formula; symmetry; case; theory; result
strontium indium arsenide Sr₃In₂As₄; #58; -; r²SCAN+rVV10; energy of formation -1.07 eV per atom
Mg₃SeS₂; #164; temperature: 300; Boltzmann equation in r²SCAN+rVV10; "mean lattice thermal conductivity in r2SCAN with dispersion forces at 300 K 6.28 W/(m K); lattice thermal conductivity in its worst direction at 300 K by the Boltzmann equation in r2SCAN 5.69 W/(m K); ratio of the best direction's lattice thermal conductivity to the worst's at 300 K by the Boltzmann equation in r2SCAN 1.16; mean width of the phonons, as a share of their frequency, at 300 K by the Boltzmann equation in r2SCAN 1.70 %; share of the lattice thermal conductivity that is tunnelling between modes at 300 K by the Boltzmann equation in r2SCAN 5.00 %"